Calculated properties

r²SCAN run on MnP3 in Pnma finished: energy above hull = 34 meV/atom, cohesive energy = 3.69 eV/atom, states at Fermi level = 0.40 per eV per atom, unenhanced Sommerfeld coefficient = 3.80 mJ/(mol K²), density = 4.18 g/cm³
r²SCAN run on Hf6Sn2Si in P-62m finished: energy above hull = 0.0 meV/atom, cohesive energy = 6.04 eV/atom, states at Fermi level = 0.33 per eV per atom, unenhanced Sommerfeld coefficient = 7.02 mJ/(mol K²), density = 11.78 g/cm³, formation energy with spin-orbit coupling = -0.554 eV/atom
r²SCAN run on CaRhB4 in Cmmm finished: energy above hull = 101 meV/atom, cohesive energy = 5.85 eV/atom, states at Fermi level = 0.12 per eV per atom, unenhanced Sommerfeld coefficient = 1.74 mJ/(mol K²), density = 5.09 g/cm³
r²SCAN run on TaWB2 in Amm2 finished: energy above hull = 0.0 meV/atom, cohesive energy = 7.72 eV/atom, states at Fermi level = 0.33 per eV per atom, unenhanced Sommerfeld coefficient = 3.08 mJ/(mol K²), density = 14.91 g/cm³, formation energy with spin-orbit coupling = -0.635 eV/atom
r²SCAN run on Ti4Ta3 in P21/m finished: energy above hull = 79 meV/atom, cohesive energy = 6.01 eV/atom, states at Fermi level = 1.17 per eV per atom, unenhanced Sommerfeld coefficient = 19.25 mJ/(mol K²), density = 9.86 g/cm³, formation energy with spin-orbit coupling = 0.070 eV/atom
r²SCAN run on TiNiP in Pnma finished: energy above hull = 0.0 meV/atom, cohesive energy = 5.37 eV/atom, states at Fermi level = 0.62 per eV per atom, unenhanced Sommerfeld coefficient = 4.41 mJ/(mol K²), density = 6.19 g/cm³
r²SCAN run on Ba4LuIr3O12 in R-3m finished: energy above hull = 0.0 meV/atom, cohesive energy = 5.64 eV/atom, states at Fermi level = 0.37 per eV per atom, unenhanced Sommerfeld coefficient = 17.4 mJ/(mol K²), density = 8.61 g/cm³, formation energy with spin-orbit coupling = -2.257 eV/atom
r²SCAN run on PdPt2B in Cmcm finished: energy above hull = 6 meV/atom, cohesive energy = 5.66 eV/atom, states at Fermi level = 0.42 per eV per atom, unenhanced Sommerfeld coefficient = 3.96 mJ/(mol K²), density = 15.76 g/cm³, formation energy with spin-orbit coupling = -0.225 eV/atom